Calculations on the BaSn3O4(21-30) surface in P-62c (terminated by Sn over Sn, SnO2 (out of Sn2O2) and 2 O and, on the other side, terminated by Sn (out of Sn2O2) over Sn and BaO) with r²SCAN yield a mean surface energy of 0.44 J/m², an empty surface states below conduction bottom of 0.45 eV and a mean tensile surface stress averaged over directions of 0.0 N/m.
With r²SCAN, we obtain for the L21 ScNi2Al(100) surface (terminated by 2 Ni over ScAl and, on the other side, terminated by ScAl over 2 Ni) a mean surface energy of 2.13 J/m² and a mean tensile surface stress averaged over directions of 2.4 N/m.
Calculations on the La2Cu3Ga(001) surface in Fmmm (terminated by CuGa over 2 Cu and, on the other side, terminated by 2 La over CuGa) with r²SCAN yield a mean surface energy of 1.24 J/m² and a mean tensile surface stress averaged over directions of 0.9 N/m.
Calculations on the BiMnSnO6(210) surface in P4_2nm (terminated by O over O, O (out of BiMnSnO2) and BiMnSn and, on the other side, terminated by 4 O over O, BiMnSnO (out of BiMnSnO2) and 3 O) with r²SCAN yield a mean surface energy of 0.85 J/m² and a mean tensile surface stress averaged over directions of 1.1 N/m.
Calculations on the (010) surface of Hf6C5N in C2/m (ending in Hf2CN over Hf2C2 and, on the other side, ending in Hf2C2 over Hf2C2) with r²SCAN yield a mean surface energy of 3.68 J/m² and a mean tensile surface stress averaged over directions of 1.1 N/m.
Calculations on the ordered ZnTe0.2Se0.8(01-120) surface in R3m (terminated by Zn5TeSe4 over Zn5TeSe4) with r²SCAN yield a mean surface energy of 0.37 J/m² and a mean tensile surface stress averaged over directions of 0.3 N/m.
With r²SCAN, we obtain for the Ba2GaSn3(20-1) surface in Cm (terminated by Sn over Ba and, on the other side, terminated by Ga over Ba) a mean surface energy of 0.49 J/m² and a mean tensile surface stress averaged over directions of 0.7 N/m.
Calculations on the (111) surface of Pd16S7 in I-43m (ending in 3 Pd over 3 S and 9 Pd and, on the other side, ending in S over Pd) with r²SCAN yield a mean surface energy of 1.07 J/m² and a mean tensile surface stress averaged over directions of 0.5 N/m.